Computed values

HfMgMoO$_{6}$ [#102]
functional: DFT (r2SCAN)
energy spacing of the two uppermost valence bands: 0.24 eV

LiSr3Be3(BO3)3F4 [R3m]
functional: DFT (r2SCAN)
energy spacing of the two uppermost valence bands: 0.45 eV

C$_{10}$H$_{12}$MoO$_{2}$S$_{4}$ [#2]
functional: r²SCAN+rVV10
energy spacing of the two uppermost valence bands: 0.18 eV

ordered Cs$_{0.5}$Rb$_{0.5}$Se [#189]
functional: r²SCAN+rVV10
energy spacing of the two uppermost valence bands: 0.00 eV

IO$_{4}$Sc$_{3}$ [#63]
functional: DFT (r2SCAN)
energy spacing of the two uppermost valence bands: 0.00 eV

H$_{8}$IrLaLi$_{2}$ [#147]
functional: DFT (r2SCAN)
energy spacing of the two uppermost valence bands: 0.60 eV

GeSe$_{4}$Y$_{2}$ [#227]
functional: r²SCAN+rVV10
energy spacing of the two uppermost valence bands: 0.00 eV

K2OsO2Cl4 [I4/mmm]
functional: DFT (r2SCAN)
energy spacing of the two uppermost valence bands: 1.31 eV